Computed values

MgZrN2 [I41/amd] was studied in r²SCAN+SOC, where its cell volume (Z = 4) equals 183.0 Å³.